Simulation summary

| Crystal | Symmetry | Theory | Remark | Total magnetic moment [μB per formula unit] |
|---|---|---|---|---|
| K3Cu2V3F22 | P-1 | r2SCAN+U+rVV10 | - | 0.00 |
| ZrO2 (zirconium dioxide) | Pbcn | vdW-DF3-opt2 | - | 0.00 |
| BiTeBr (bismuth telluride bromide) | P3m1 | r2SCAN+D4 | - | 0.00 |
| BaPbRu2O6 | Imm2 | DFT-r2SCAN | another spin order may be lower | 4.00 |
| Tl3Cu2Se3 | P4mm | DFT-r2SCAN | - | 0.00 |
| AuInP2 | C2221 | DFT-r2SCAN | - | 0.00 |
| CuGa5Te8 | P-42m | DFT-r2SCAN | - | 0.00 |
| Ag3Cd2In | P-3m1 | DFT-r2SCAN | - | 0.00 |